Computed values

According to PET-OMat-S (machine-learned potential), Ag<sub>2</sub>LiBN<sub>2</sub> [I4/mmm] has a unit-cell volume of 171.0 Å³ and a number of formula units Z of 2.

At the r2SCAN+U+rVV10 level, SnTi<sub>2</sub>O<sub>6</sub> [Pbcn] shows a unit-cell volume (Z = 4) of 385.2 Å³ and a volume per atom of 10.70 Å³.

According to PBEsol, In<sub>2</sub>Y<sub>4</sub>O [I4/mmm] has a unit-cell volume of 340.3 Å³ and a number of formula units Z of 2.

According to PBEsol, CSi<sub>5</sub> [Imm2] has a unit-cell volume of 194.2 Å³ and a number of formula units Z of 2.

At the r2SCAN+rVV10 level, LaI2Cl [I4/m] shows a unit-cell volume of 1212 Å³, a number of atoms in the cell of 32 and a volume per atom of 37.88 Å³.

At the LDA level, BiNiIn [F-43m] shows a unit-cell volume (Z = 4) of 247.2 Å³.

At the PBEsol level, Ir<sub>4</sub>N [Pm-3m] shows a unit-cell volume of 65.06 Å³ and a number of formula units Z of 1.

According to optB86b-vdW, osmium digermanide [C2/m] has a unit-cell volume of 189.8 Å³, a number of atoms in the cell of 12 and a volume per atom of 15.82 Å³.

According to PBEsol, NbHf<sub>2</sub>FeO<sub>8</sub> [Cmm2] has a unit-cell volume (24 atoms) of 281.0 Å³ and a volume per atom of 11.71 Å³.

According to PBEsol, In<sub>2</sub>Ru<sub>3</sub>Mn<sub>3</sub>C<sub>2</sub> [Pmmm] (remark: not the ground state) has a unit-cell volume (10 atoms) of 126.8 Å³.

At the r2SCAN level, Ni<sub>9</sub>CaSi<sub>2</sub> [I4<sub>1</sub>/amd] shows a unit-cell volume of 574.6 Å³ and a number of formula units Z of 4.

According to r2SCAN, SnRuMg<sub>2</sub> [P6<sub>3</sub>/mmc] has a unit-cell volume (8 atoms) of 154.4 Å³.

At the PBEsol level, ordered In<sub>0.6</sub>Ga<sub>0.4</sub>As<sub>0.5</sub>P<sub>0.3</sub>Sb<sub>0.2</sub> [Cm] shows a unit-cell volume (40 atoms) of 1053 Å³ and a volume per atom of 26.32 Å³.

According to SevenNet-0 (machine-learned potential), MgSb<sub>2</sub> [I4<sub>1</sub>22] has a unit-cell volume of 377.8 Å³, a number of formula units Z of 4 and a volume per atom of 31.48 Å³.

At the PET-MAD-S 1.6 (machine-learned potential) level, TiW4 [C2/m] shows a unit-cell volume of 159.7 Å³ and a number of atoms in the cell of 10.

According to HSE06, SnCdPbTe<sub>3</sub> [P3m1] has a unit-cell volume (Z = 1) of 189.1 Å³.

According to r2SCAN, InAuTi [F-43m] has a unit-cell volume of 248.8 Å³ and a number of atoms in the cell of 12.

According to PBE+D3(BJ), Zn<sub>2</sub>SSe [P-4m2] has a unit-cell volume of 84.63 Å³ and a number of formula units Z of 1.

According to PBEsol, MoTiN<sub>2</sub> [R-3m] has a unit-cell volume (hexagonal axes, Z = 3) of 114.4 Å³.

According to HSE06, tantalum hemicarbide [Pnma] has a unit-cell volume of 164.5 Å³ and a number of formula units Z of 4.

According to MACE-MPA-0 (machine-learned potential), Ta<sub>2</sub>Sn<sub>2</sub>Pb<sub>4</sub>O<sub>13</sub> [Imm2] has a unit-cell volume (Z = 2) of 622.6 Å³ and a volume per atom of 14.82 Å³.

According to r2SCAN, PbMn<sub>4</sub>Ca<sub>2</sub>Ge<sub>3</sub> [Amm2] (remark: doubtful) has a unit-cell volume (Z = 2) of 418.8 Å³.

At the PBEsol level, Cd<sub>6</sub>Zr [Fm-3m] shows a unit-cell volume of 647.9 Å³ and a number of atoms in the cell of 28.

According to MACE-MPA-0 (machine-learned potential), ε-iron monosilicide has a unit-cell volume of 85.95 Å³, a number of atoms in the cell of 8 and a volume per atom of 10.74 Å³.

At the PBEsol level, Pd<sub>2</sub>HfSi [P6<sub>3</sub>/mmc] shows a unit-cell volume (Z = 2) of 127.9 Å³.

At the PBE+U level, barium orthovanadate [R-3m] shows a unit-cell volume (hexagonal axes) of 641.9 Å³, a number of atoms in the cell of 39 and a volume per atom of 16.46 Å³.

According to EAM (force field), fcc copper has a unit-cell volume (4 atoms) of 48.17 Å³.

At the r2SCAN+U level, Mo18O49 [P2/m] shows a unit-cell volume (67 atoms) of 883.7 Å³.

According to r2SCAN+rVV10, platinum diselenide [P2<sub>1</sub>/c] has a unit-cell volume of 134.9 Å³ and a number of formula units Z of 2.

At the r2SCAN level, Gd<sub>2</sub>CaO<sub>3</sub> [I4/mmm] shows a unit-cell volume (12 atoms) of 171.1 Å³ and a volume per atom of 14.26 Å³.

At the r2SCAN level, YHfNbO6 [Pc] shows a unit-cell volume of 215.1 Å³ and a number of formula units Z of 2.

According to PBE, tetragonal WSi2 [I4/mmm] has a unit-cell volume of 82.06 Å³ and a number of formula units Z of 2.